When In2Al2N3P (Cm) (under uniaxial strain of +1.5% in the [001] direction, other dimensions fixed) is calculated with r²SCAN, the average nearest-neighbour interatomic distance is 2.028 Å, the minimum first-shell coordination distance d_min of P is 2.280 Å and the longest P bond length in the first coordination shell is 2.421 Å.
When NaTlWS4 (P21/m) is calculated with r²SCAN+rVV10, the b-axis hole mass mh,b is 0.59 m₀, the effective mass of holes normal to the (100) plane is 3.7 m₀ and the hole effective mass along c is 12 m₀.
We ran r²SCAN on Ca2Pd3As2 (C2/m) and found that its imaginary part of the dielectric constant due to interband transitions at 0.5 eV is 29, its imaginary part of the dielectric constant due to interband transitions at 0.75 eV is 33, its imaginary part of the dielectric constant due to interband transitions at 1 eV is 26, its imaginary part of the dielectric constant due to interband transitions at 1.25 eV is 14, its imaginary part of the dielectric constant due to interband transitions at 1.5 eV is 12 and its imaginary part of the dielectric constant due to interband transitions at 2 eV is 13.
We ran r²SCAN on La2Zr4Ti2N9 (C2/m) and found that its mass density is 6.29 g/cm^3, its energy relative to competing phases is 111 meV/atom, its cohesive energy Ec is 6.63 eV/atom and its total density of states (TDOS) at EF is 0.31 per eV per atom.
We ran r²SCAN+rVV10 on the (100) surface of HgCdTe2 (P-4m2) (ending in CdTe over HgTe, from the bulk band edges) and found that its surface electron affinity is 4.90 eV.
We ran r²SCAN on the (001) facet of Ca2FePtO6 (P21/c) (Ca2O2-terminated, with 2 O beneath) and found that its work function is 3.40 eV.
We ran r²SCAN on SrIn (Cmcm) and found that its mass density is 4.75 g/cm^3, its energy relative to competing phases is -25 meV/atom, its cohesive energy Ec is 2.66 eV/atom and its total density of states (TDOS) at EF is 0.47 per eV per atom.
When Li2BiSbSe4 (P2/m) is calculated with r²SCAN shifted to the HSE06 gap, the static refractive index n(0) is 3.51, the high-frequency relative permittivity is 12.3, the real refractive index (589 nm) is 4.51, the Δn(λ → ∞) is 0.172, the birefringence (λ = 589 nm) is 0.749 and the threshold energy for direct absorption of 1 per micrometer is 1.71 eV.